According to HSE, ErCu(TeO3)2Cl (space group P21/c) (remark: 4f moments left out) has a sizes of the largest moments within atomic spheres (Cu) of 0.75 μB.